{"formula": "zircon-type hafnium(IV) silicate", "case": "Si–vacancy complex (Si_Hf–V_O)", "xc": "PBE0", "complex binding energy for Si_Hf⁰ + V_O²⁺ → (Si_Hf-V_O)²⁺ (isolated defects minus complex) [eV]": 1.31, "complex binding energy for Si_Hf⁰ + V_O⁰ → (Si_Hf-V_O)⁰ (isolated defects minus complex) [eV]": 0.43, "complex binding energy for Si_Hf⁻ + V_O⁰ → (Si_Hf-V_O)⁻ (isolated defects minus complex) [eV]": 0.79, "complex binding energy for Si_Hf²⁻ + V_O⁰ → (Si_Hf-V_O)²⁻ (isolated defects minus complex) [eV]": 0.99}
{"formula": "HfZrO4", "sg": "Pc", "case": "Al on Hf's site next to La on Hf's site, an ordered alloy", "xc": "PBE0", "remark": "the host may rearrange around Al_Hf–La_Hf(+1); the host may rearrange around La_Hf(+1)", "complex binding energy for Al_Hf⁰ + La_Hf⁺ → (Al_Hf-La_Hf)⁺ (isolated defects minus complex) [eV]": 1.45}
{"formula": "monoclinic zirconium oxide", "sg": "P2_1/c", "case": "Al–N complex (Al_Zr–N_O)", "xc": "PBE0", "remark": "the host may rearrange around N_O(+3)", "complex binding energy for Al_Zr⁻ + N_O³⁺ → (Al_Zr-N_O)²⁺ (isolated defects minus complex) [eV]": 2.85}
{"formula": "β-Si3N4", "sg": "P63/m", "case": "C on N's site next to O on N's site", "xc": "DFT-HSE06", "complex binding energy for Fermi level at the valence band maximum (isolated defects minus complex) [eV]": -0.51, "complex binding energy for Fermi level in the middle of the gap (isolated defects minus complex) [eV]": 0.81}
{"formula": "CaF2", "sg": "Fm-3m", "case": "Na on Ca's site next to Y on Ca's site", "xc": "DFT-HSE06", "remark": "the host may rearrange around Na_Ca–Y_Ca(-2); the host may rearrange around Y_Ca(-1)", "complex binding energy for Fermi level at the conduction band minimum (isolated defects minus complex) [eV]": -0.30}
{"formula": "Cu2O", "sg": "Pn-3m", "case": "Na on Cu's site next to Na on Cu's site", "xc": "DFT-HSE06", "complex binding energy for Na_Cu⁰ + Na_Cu⁰ → (Na_Cu-Na_Cu)⁰ (isolated defects minus complex) [eV]": 0.08}
{"formula": "h-boron nitride", "case": "Be–N complex (Be_B–N_B)", "xc": "DFT-HSE06", "remark": "N_B(+2) may not be converged", "complex binding energy for Fermi level at the valence band maximum (isolated defects minus complex) [eV]": 2.14}
{"formula": "corundum (aluminium oxide)", "case": "Y–vacancy complex (Y_Al–V_Al)", "xc": "DFT-HSE06", "remark": "the host may rearrange around Y_Al–v_Al(+3); Y_Al–v_Al can rearrange into a lower defect; v_Al(+2) can rearrange into a lower defect; the host may rearrange around v_Al(+2); v_Al can rearrange into a lower defect", "complex binding energy for Y_Al⁺ + V_Al²⁺ → (Y_Al-V_Al)³⁺ (isolated defects minus complex) [eV]": 0.54}